With PET-OMAD-S+D3(BJ) (machine-learned potential), we obtain for zinc blende AlP a conventional cell volume (8 atoms) of 159.7 Å³.